Zr6O [P-31m] by DFT-r2SCAN -> unit cell volume 143.3 Å³, number of atoms in the cell 7, volume per atom 20.47 Å³
Tl2S [P-3m1] by DFT-HSE06 -> unit cell volume (Z = 1) 100.2 Å³
Bi6Cu3S10I [Pnma] by PBE+D3 -> unit cell volume (80 atoms) 1858 Å³
Al5PSb2As2 [Cm] by PET-MAD-S 1.6 (machine-learned potential) -> unit cell volume (20 atoms) 497.3 Å³
RbLaO2 [R-3m] by DFT-PBEsol -> unit cell volume (hexagonal axes, Z = 3) 231.5 Å³, volume per atom 19.29 Å³
Hf2ZrMn [Cmcm] by DFT-r2SCAN -> unit cell volume (Z = 4) 329.8 Å³, volume per atom 20.61 Å³
Hf3Zr2TiAu6 [Cmm2] by PET-MAD-S 1.6 (machine-learned potential) -> unit cell volume 459.7 Å³, number of atoms in the cell 24
R-phase BiFeO3 by DFT-PBEsol -> unit cell volume (hexagonal axes) 363.0 Å³, number of atoms in the cell 30
Sc3Te2Se2 [C2/m] by DFT-r2SCAN -> unit cell volume (14 atoms) 356.6 Å³
ScInN2 [P3m1] by DFT-PBEsol -> unit cell volume 58.78 Å³, number of formula units Z 1, volume per atom 14.70 Å³
MoCo2NiAl2 [I4mm] by HSE12 (remark: doubtful: it relaxed to a cell whose proportions differ from the given one's by over 8%) -> unit cell volume 300.3 Å³, number of atoms in the cell 24, volume per atom 12.51 Å³
InTe [P63/mmc] by r2SCAN+rVV10 -> unit cell volume 285.0 Å³, number of formula units Z 4
TeSeO6 [R-3] by PET-OMAD-S+D3(BJ) (machine-learned potential) -> unit cell volume (hexagonal axes) 254.5 Å³, number of formula units Z 3
Cs2Hg6S7 [P42nm] by revTPSS -> unit cell volume (30 atoms) 843.0 Å³
LaSbSiO6 [P21/m] by DFT-HSE06 -> unit cell volume 262.8 Å³, number of formula units Z 2
Ga4AsN3 [P-43m] by DFT-PBEsol -> unit cell volume 110.5 Å³, number of formula units Z 1
YRu [P63/mmc] by HSE03 -> unit cell volume 91.26 Å³, number of atoms in the cell 4
Cs2PdTe2 [Immm] by DFT-PBEsol -> unit cell volume 370.5 Å³, number of formula units Z 2
ordered Ga1.5Al0.5O3 [R3] by SevenNet-l3i5 (machine-learned potential) -> unit cell volume (hexagonal axes, 30 atoms) 291.5 Å³
Li2Mn3TaO8 [C2/m] by DFT-PBE -> unit cell volume 311.0 Å³, number of atoms in the cell 28, volume per atom 11.11 Å³
Fe4Al3 [C2/m] by DFT-r2SCAN -> unit cell volume (Z = 4) 349.2 Å³, volume per atom 12.47 Å³
TiRhAg2 [I4/mmm] by DFT (LDA) -> unit cell volume 118.8 Å³, number of formula units Z 2
Pd3Ga2B [Pmm2] by HISS+SOC -> unit cell volume 82.39 Å³, number of formula units Z 1
KAgF2 [P63/mmc] by DFT-PBEsol -> unit cell volume (Z = 2) 129.6 Å³